{"compound": "LaAgTeSe", "space_group": "P21/c", "method": "r²SCAN+rVV10", "minimum silver–selenium bond distance d_min [Å]": 2.63, "minimum silver–tellurium bond distance d_min [Å]": 2.74, "minimum lanthanum–selenium bond distance d_min [Å]": 3.05}
{"compound": "Li₂Sn₂S₃", "space_group": "#12", "method": "r2SCAN", "minimum lithium–sulfur bond distance d_min [Å]": 2.37, "minimum tin–sulfur bond distance d_min [Å]": 2.59}